formula  symmetry  theory  result
monoclinic VSnTe4  No. 12  DFT (r2SCAN)  mean spins with what they induce (V) 1.61 μB
tetragonal SnCrSbO6  No. 102  r²SCAN+U  mean spins with what they induce (Cr) 3 μB